Ba3PbS4 (barium lead sulfide) in Pm-3m by r2SCAN+rVV10 -> total magnetic moment 0.00 μB per formula unit
C24H40CoN2Si2 in P-1 by r2SCAN+rVV10 -> total magnetic moment 1.00 μB per formula unit
FeF2 (iron difluoride) in I4/mmm by LDA -> total magnetic moment 0.00 μB per formula unit
Rb2Ni4O8(NO3) in P3m1 by r2SCAN+rVV10 -> total magnetic moment 0.98 μB per formula unit
CsAgTe (cesium silver telluride) in Pnma by r²SCAN -> total magnetic moment 0.00 μB per formula unit
V3AsN in Cmcm by r²SCAN -> total magnetic moment 0.00 μB per formula unit
CsSb4O6Cl in P6/mmm by r²SCAN -> total magnetic moment 0.00 μB per formula unit
AgNb2O6 in P21/c by r²SCAN -> total magnetic moment 0.00 μB per formula unit